| compound | symmetry | case | functional | conduction band minimum below the vacuum level [eV] |
|---|---|---|---|---|
| ZrTi2O6 | Cm | (010) surface, ending in ZrTi2O6 over ZrTi2O6, from the bulk band edges | r2SCAN meta-GGA | 3.65 |
| MgC2 | - | (110) slab, approx. thickness 14 Å, Ge instead of the outermost C | DFT-LDA | 4.22 |
| La3Os2O10(111) slab | C2/m | top layer a half layer of O, then O, La, OsO, O and O, from the bulk band edges | HSE06 hybrid DFT | 4.64 |
| YVO3 | Pnma | (001) surface, 5.2 Å film | HSE06 hybrid DFT | 2.45 |
| CaSn(BO3)2(0001) slab | R-3 | top layer a half layer of Ca, then BO3, from the bulk band edges | HSE06 hybrid DFT | -0.03 |
| LaZrTe3 | C2/m | (110) surface, 7.8 Å film | HSE06 hybrid DFT | 4.30 |
| Ca2InNbO6(001) slab | P21/c | top layer Ca2O2, then 2 O, from the bulk band edges | r2SCAN meta-GGA | 1.11 |
| zinc-blende GeSi | F-43m | (110) surface, ending in GeSi over GeSi, from the bulk band edges | HSE06 hybrid DFT | 4.03 |
| HfZrO4 | I41md | (103) surface, ending in 2 O over 2 Hf (out of Hf3Zr), 2 O, 2 O and 2 O, from the bulk band edges | r2SCAN meta-GGA | 3.51 |
| SrCuV2O7(100) slab | Pnma | top layer Sr, then 2 O, from the bulk band edges | HSE06 hybrid DFT | 2.38 |
| RbMgSb(100) slab | P4/nmm | 21.8-Å-thick slab | r2SCAN meta-GGA | 2.14 |
| Ga4SnSb2Se(001) slab | I-42m | top layer a half layer of Sb, then 2 Ga, from the bulk band edges | r²SCAN+rVV10 | 4.42 |
| MgSn2O3(101) slab | Pnma | top layer Sn, then O, from the bulk band edges | HSE06 hybrid DFT | 3.10 |
| SrCuSF(101) slab | P4/nmm | top layer S, then CuF, from the bulk band edges | r2SCAN meta-GGA | 2.25 |
| Al2TiO5(010) slab | Cmc21 | top layer O (out of AlO2), then Ti, O, O, Al, AlO (out of AlO2) and 2 O, from the bulk band edges | HSE06 hybrid DFT | 5.33 |
| alumotantite (AlTaO4) | - | (010)-oriented surface, top layer 2 O, then Al, from the bulk band edges | r2SCAN meta-GGA | 3.24 |